Simulation summary

compound, symmetry, functional, remark, total spin moment per formula unit [μB]
Fe8Co2Ga, C2/m, r2SCAN, -, 24.93
defect chalcopyrite MnGa₂S₄, -, r2SCAN, -, 0.00
Ni₅Pd₃Ag₂, C2, PBEsol+SOC, another spin order may be lower, 3.72
MgMn₄BeAs₄, P222, r2SCAN, -, 0.00
La2CuN3, Immm, HSE06, -, 0.32
V8Co3Pd9, Cm, r2SCAN, doubtful; another spin order may be lower, 11.49
AlB2-type CrB₂, -, LDA, -, 0.00
CsFe₂(PO₄)₂, I-42m, r2SCAN, -, 0.00
GeSb₂Se₄, R3m, r2SCAN+rVV10, -, 0.00
NiCo₄Pd, P2/m, PBEsol, another spin order may be lower, 7.63
SrAgVO₄, P2₁/c, r2SCAN, -, 0.00
CoPt₂, I4/mmm, r2SCAN, -, 2.73
BaAgAl2Sn, P4/nmm, r2SCAN+rVV10, -, 0.00
Tl₂Pd₃Se₄, Fmmm, r2SCAN+rVV10, -, 0.00
Sc₃Al₂B₃O₁₂, Ia-3d, r2SCAN, -, 0.00
Ni₆GaSi₂, P-62m, r2SCAN, -, 0.00
SiS2-type BeCl₂, -, r2SCAN, -, 0.00
MnFePt4Al2, R-3m, PBE, another spin order may be lower, 7.39
LiSrP, P4/nmm, r2SCAN+rVV10, -, 0.00
Sc₂TiCu₂Si₃, Cmcm, PBE, -, 0.00
Zr₃Ru₂CuIn₃, P-62m, r2SCAN, -, 0.00
Co₇Cu, Fm-3m, PBEsol, another spin order may be lower, 11.07
MnCoF6, R-3, WC, -, 0.00
Tl4GeS4, Cc, r2SCAN+rVV10, -, 0.00